{"compound": "GeSb₄Se₄", "space_group": "P3̄m1", "system": "start: HSE06", "method": "G0W0 from HSE06 with spin-orbit coupling", "margin of the class by G0W0 [eV]": 0.66, "inversion energy by G0W0 (negative if inverted) [eV]": -0.68}
{"compound": "ordered Mo₀.₂₅W₀.₇₅O₃", "space_group": "P4", "method": "r2SCAN", "volume [Å³/atom]": 14}
{"compound": "SnFe₇N₂", "space_group": "P4/mmm", "method": "r²SCAN + SOC", "orbital moments (spins along c, Sn) [μB]": -0.003, "orbital moments (spins along c, N) [μB]": 0.003, "orbital moments (spins along a, Sn) [μB]": -0.002, "orbital moments (spins along a, N) [μB]": 0.003}
{"compound": "Ga₃PtSc₂", "space_group": "Pmm2", "method": "r2SCAN", "unscreened plasma energy of free electrons [eV]": 4.47, "least unscreened plasma energy over polarisations [eV]": 2.77, "lowest plasmon [eV]": 13.70, "plasmonic quality −ε1/ε2 at 633 nm": 0.03, "sunlight absorbed by an opaque piece [%]": 41, "daylight through a 10 nm film [%]": 26}